Task: estimate the HSE06 result for Sc incorporated on the Ti sublattice in TiTaAl4 (Cmcm) (substitution level 1/6).
Answer: density of states within about 0.4 eV of the Fermi energy 0.311 states/eV per atom

Task: estimate the BEEF-vdW result for TaPd2Ni (I4/mmm).
Answer: density of states within about 0.4 eV of the Fermi energy 0.484 states/eV per atom

Q: What does PBEsol give for Ru3Ir (P3m1) (-3.6% biaxial strain in (0001), no Poisson relaxation)?
A: The density of states within about 0.4 eV of the Fermi energy is 0.747 states/eV per atom, the strain energy is 110.1 meV atom⁻¹ and the average in-plane stress (tensile positive) is -39.59 GPa.

Q: What does AM05 give for Pt5Cu (Amm2)?
A: The density of states within about 0.4 eV of the Fermi energy is 1.382 states/eV per atom.

Q: What does revTPSS give for NbGeC2 (P3m1) (ε_biax = -2% in the (0001) plane)?
A: The density of states within about 0.4 eV of the Fermi energy is 0.335 states/eV per atom.

Task: estimate the PBEsol result for Sc2ZrPdPt2 (C2/c) (+2% biaxial strain in (001), no Poisson relaxation).
Answer: density of states within about 0.4 eV of the Fermi energy 0.542 states/eV per atom, strain energy 14.43 meV atom⁻¹ and average in-plane stress (tensile positive) 5.986 GPa

Task: estimate the BLYP result for Bi incorporated on the Sc sublattice (next to 3 Ge, 10 Sc and 2 Te) in Sc10Ge3Te3 (P-62m) (substitution level 1/20).
Answer: density of states within about 0.4 eV of the Fermi energy 0.841 states/eV per atom

Task: estimate the r²SCAN+SOC result for ZnPdCu2 (P4/mmm).
Answer: density of states within about 0.4 eV of the Fermi energy 0.226 states/eV per atom

Task: estimate the rVV10 result for Hf incorporated on the vanadium sublattice (site 1 of 2) in ZrV2SnSe8 (P2/m) (substitution level 1/4).
Answer: density of states within about 0.4 eV of the Fermi energy 0.498 states/eV per atom, spin polarization ratio near the Fermi energy 53.15 %, cell spin magnetic moment 2.771 μ_B and largest on-site spin moment 1.344 μ_B

Task: estimate the HSE06 result for a neutral Ni-on-Mn antisite in Mn2FePt2Ni7 (Cmmm) (24-atom cell).
Answer: density of states within about 0.4 eV of the Fermi energy 0.283 states/eV per atom, spin polarization ratio near the Fermi energy -22.34 %, cell spin magnetic moment 32.15 μ_B and largest on-site spin moment 4.048 μ_B

Q: What does HSE06 give for ZrNb5N6 (R32)?
A: The density of states within about 0.4 eV of the Fermi energy is 0.233 states/eV per atom.

Q: What does PBEsol give for Pt3In (R-3m)?
A: The density of states within about 0.4 eV of the Fermi energy is 0.674 states/eV per atom.

Task: estimate the r²SCAN+D3(BJ) result for Au incorporated on the Nb sublattice in 2H-NbS2 (substitution level 1/8) (remark: doubtful: the cells may differ in a second way, such as a distortion that only some of them made, so their differences needn't come from the stated change).
Answer: density of states within about 0.4 eV of the Fermi energy 0.431 states/eV per atom

Task: estimate the LDA result for SnTaVS6 (P312).
Answer: density of states within about 0.4 eV of the Fermi energy 0.503 states/eV per atom, spin polarization ratio near the Fermi energy 43.63 % and largest on-site spin moment 0.852 μ_B

Q: What does r²SCAN+SOC give for a neutral Ca vacancy in CaLa2Pd2 (P4/mbm) (30-atom supercell)?
A: The density of states within about 0.4 eV of the Fermi energy is 0.812 states/eV per atom.

Task: estimate the r2SCAN result for BaPd2AsBi (Fmmm).
Answer: density of states within about 0.4 eV of the Fermi energy 0.422 states/eV per atom

Task: estimate the r2SCAN result for a neutral Se vacancy (next to 1 Sn and 2 Ta) in a sheet of TaSn2Se6 (27-atom supercell).
Answer: density of states within about 0.4 eV of the Fermi energy 0.283 states/eV per atom

Task: estimate the r²SCAN+rVV10 result for TiNb (P-3m1) (2/2 SL).
Answer: density of states within about 0.4 eV of the Fermi energy 1.271 states/eV per atom

Task: estimate the SOGGA result for ZrTi6C2N5 (Cm) (-3% strain along the [010] axis, no transverse cell relaxation).
Answer: density of states within about 0.4 eV of the Fermi energy 0.328 states/eV per atom

Task: estimate the r2SCAN result for Ag substituting for Pd (next to 2 Co, 5 Ni and 5 Pd) in Co2Pd3Ni3 (Cm) (1 in 9).
Answer: density of states within about 0.4 eV of the Fermi energy 0.982 states/eV per atom, spin polarization ratio near the Fermi energy -70.80 %, cell spin magnetic moment 20.94 μ_B and largest on-site spin moment 2.140 μ_B

Q: What does r2SCAN give for Sn6S5 (C2/m)?
A: The density of states within about 0.4 eV of the Fermi energy is 0.264 states/eV per atom.

Q: What does MS-PBEl give for Hf3ZrCN2 (R3m)?
A: The density of states within about 0.4 eV of the Fermi energy is 0.469 states/eV per atom.

Q: What does r2SCAN give for a neutral Sn-on-S antisite (next to 4 Hg and 2 Sn) in Sn2HgS3 (I4/mmm) (30-atom supercell)?
A: The density of states within about 0.4 eV of the Fermi energy is 0.223 states/eV per atom.

Q: What does HSE06 give for Ca4Sn3As5 (Cm)?
A: The density of states within about 0.4 eV of the Fermi energy is 0.279 states/eV per atom and the CaSn2–CaAs2 mixing energy (Cmcm endmembers as reference) is 26.36 meV atom⁻¹.